Rb2Ag2PaTe4 in C2/m; r²SCAN+rVV10; volume: 33.4 Å³/atom
triclinic Pt₂VS₆ in #2; r²SCAN+rVV10; √⟨u_a²⟩ of S at 298 K: 0.112 Å; u_rms(S) along b at 298 K: 0.090 Å; S c-axis RMS displacement at 298 K: 0.089 Å
Ba4PtAg2 in C2/m; DFT-r2SCAN; avg. Bader vol. (Ba): 39.5 Å^3; avg. Bader vol. (Pt): 44.2 Å^3; avg. Bader vol. (Ag): 39.0 Å^3
triclinic C₂₂H₃₂N₆O₆ in #2; r²SCAN+rVV10; E_form: -0.27 eV/atom
Cs2ReI5Br in I4mm; r²SCAN+rVV10 shifted to the HSE06 gap; computed E_onset − Eg: 0.29 eV; direct absorption edge (α = 10 μm⁻¹): 2.53 eV; direct contribution to the absorption coefficient at 589 nm: 0.00 per μm; theoretical maximum power conversion efficiency of a 0.5 μm thick solar cell from direct absorption: 14.2 %
cubic ordered RbCl₀.₂₅Br₀.₇₅ in #221, -2.4% uniaxial strain parallel to [110]; DFT-HSE06; volume: 40.8 Å³/atom
orthorhombic Hf₃Cu₄Ga₄ in #71; DFT-r2SCAN; average interband ε₂ between 800 and 2500 nm: 34
VO2 in Fm-3m; DFT-PBEsol; lowest optical phonon frequency at Γ (imaginary shown as negative): -70.12 1/cm
interface of Al₀.₃₇₅Ga₀.₆₂₅As₀.₃₁₂₅Sb₀.₆₈₇₅ with GaSb on In₀.₈₇₅Ga₀.₁₂₅As(001); HSE06 with spin–orbit coupling; valence-band edge of the first layer above that of the second layer: -0.332 eV; computed band gap of the second layer: 0.656 eV
Pm-3m LaAlO₃(110) covered by Pm-3m SrTiO₃(110); r²SCAN+rVV10; ideal work of separation (W_sep): 3.50 J m⁻²; closest atomic contact across the interface: 1.88 Å; interface dipole: 0.16 eV
Pna2₁ ZnGeN₂(010) covered by Pm-3m ScPt(110); r²SCAN+rVV10 (remark: this method failed a lab check: work of separation); ideal work of separation (W_sep): 3.28 J m⁻²
tetragonal LaIr₃Ga₄ in #123; DFT-r2SCAN; D(EF): 0.59 per eV per atom